With DFT-HSE06, we obtain for MgSe₄Sn₂Sr in P2/m, no. 10 a calculated Eg of 0.80 eV. Calculations on Cd₅OS₄ in I4̄m2, no. 119 with r2SCAN with spin–orbit coupling yield a SOC-induced valence-band spin splitting of 0.00 meV and a CB spin splitting of 0.00 meV. With DFT-HSE06, we obtain for Al on Si's site next to interstitial H in HfSiO4 in I41/amd (remark: shallow levels aren't counted) a most positive stable charge state of 1 e and a lowest stable charge state of -2 e. Calculations on Ba₃MnO₉Sb₂ in C2/c, no. 15 with r2SCAN+U yield an atomic volume of 14.8 Å³/atom. With DFT-r2SCAN, we obtain for CSi₅ in P6̄m2, no. 187 (-3% axial strain in the [11̄00] direction) a density of states N(E) averaged over approximately EF ± 0.4 eV of 0.112 states/eV per atom, an energy difference ΔE with respect to the unstrained lattice of 7.390 meV atom⁻¹ and an applied uniaxial stress (σ > 0 for tension) of -4.894 GPa. Calculations on TiTa3Nb in C2/m with DFT-r2SCAN yield a Bader volume averaged over Ti sites of 11.4 Å^3, a Bader volume averaged over Ta sites of 20.0 Å^3 and a Bader volume averaged over Nb sites of 17.9 Å^3. With DFT-r2SCAN, we obtain for Pd₉Sb₂Sc in P4/mmm, no. 123 an average Bader charge of Sc of 1.67 e, an average Bader charge of Pd of -0.33 e and an average Bader charge of Sb of 0.64 e. Calculations on AlCo₄Ti₅ in P4/mmm, no. 123 with DFT-PBEsol (remark: doubtful) yield a total magnetic moment per atom of 0.21 Bohr magnetons per atom. With r2SCAN+U shifted to the HSE06 gap, we obtain for Al₈FeMg₃O₃₆Si₁₀ in C2, no. 5 a nc(589 nm) of 1.53, a refractive index na at 589 nm of 1.53 and a refractive index along the b axis at 589 nm of 1.54. Calculations on Co₂MgY₃ in P4/mmm, no. 123 with DFT-r2SCAN yield an average interband ε₂ between 800 and 2500 nm of 24. With strained cells' stresses (r2SCAN), we obtain for Mg₂O₃Zn in P3̄m1, no. 164 a longitudinal elastic constant cl (input to AMSET) of 314 GPa. With r2SCAN+rVV10, we obtain for Fm-3m Cu(111) on Fm-3m BaF2(111) a shortest distance across the interface of 2.22 angstrom and an interfacial dipole energy of 1.56 eV. Calculations on LaScC in Pmmn with r2SCAN+rVV10 yield an E_hull of 50 meV atom⁻¹, a crystal binding energy relative to isolated atoms of 5.78 eV atom⁻¹ and a mass per unit volume of 4.71 g/cc. Calculations on Ga₂S₄Sr (010) in Fddd, no. 70 (outermost layer S, subsurface 2 Sr and, on the other side, outermost layer S, subsurface Ga) with DFT-r2SCAN yield an average surface energy of the two slab faces of 0.62 J/m², an ESS − EV (filled surface states) of 0.46 eV and an azimuthally averaged mean surface stress (tensile > 0) of 0.2 N/m. With DFT-r2SCAN, we obtain for DyHo₃Li₄S₈ in R3̄m, no. 166 an energy separation between the two highest valence bands of 0.05 eV. Calculations on Bi₅La₃O₁₂ in I4̄3m, no. 217 with DFT-r2SCAN yield an average Bader charge of La of 2.20 e, an average Bader charge of Bi of 1.78 e and an average Bader charge of O of -1.29 e. Calculations on CuGe₂La₂Ni in P6̄m2, no. 187 with DFT-r2SCAN yield a 11 component of the elastic stiffness tensor in Voigt notation of 148 GPa, a 12 component of the elastic stiffness tensor in Voigt notation of 76.1 GPa, a 13 component of the elastic stiffness tensor in Voigt notation of 53.1 GPa, a 33 component of the elastic stiffness tensor in Voigt notation of 133 GPa and a 44 component of the elastic stiffness tensor in Voigt notation of 42.0 GPa. Calculations on a Ti₉Se₂ (010) [Pbam]/Zr₃N₄ (100) [Pnma] stack with r2SCAN+rVV10 yield a shortest distance across the interface of 1.92 angstrom and an interfacial dipole energy of 0.49 eV. Calculations on FeInLa₃S₇ in P6₃, no. 173 with DFT-HSE06 yield an electronic dielectric constant of 6.29, a refractive index n of 2.51, an optical anisotropy Δn of 0.028, an optical reflectivity at photon energies below Eg of 0.185 and a clamped-ion polarisability of 43.3 Å³ per formula unit. Calculations on H₂In in P1, no. 1 with r2SCAN+rVV10 yield an atomic volume of 17.7 Å³/atom. With DFT-r2SCAN, we obtain for P₂Pd₅ in C2/c, no. 15 a 46 component of the elastic stiffness tensor in Voigt notation of 10.4 GPa. With r2SCAN+rVV10, we obtain for Cl₅Nb in P2₁/c, no. 14 a Nb 4d electron count per atom (filled states) of 3.5, a Cl 3p electron count per atom (filled states) of 5.3 and a normalized first moment of the occupied Cl 3p projected density of states about the VBM of -1.71 eV. Calculations on the (010) surface of CaCu6In6 in Immm with DFT-r2SCAN yield a surface energy γ of 0.88 J/m². With DFT-r2SCAN, we obtain for AlBa₅O₁₁Ru₂ in Pnma, no. 62 an electric field gradient Vzz at Al of -1.55 ×10²¹ V/m², an electric field gradient asymmetry η at the aluminum nucleus of 0.70, an absolute value of eQV_zz/h at the aluminum nucleus of 5.51 MHz and a frequency of the uppermost Al NQR line of 1.53 MHz.